1. K3CaHAs2O8 (C2/m, #12): r²SCAN field gradient Vzz (Ca) -0.60 ×10²¹ V/m², field gradient's asymmetry (Ca) 0.08, quadrupole coupling size (Ca) 0.591 MHz, highest NQR line (Ca) 0.127 MHz, field gradient Vzz (H) -0.32 ×10²¹ V/m², field gradient's asymmetry (H) 0.80
2. SrPbSn2Cl8 (P-1, #2): r2SCAN+rVV10 field gradient Vzz (Sn) -8.58 ×10²¹ V/m², field gradient's asymmetry (Sn) 0.34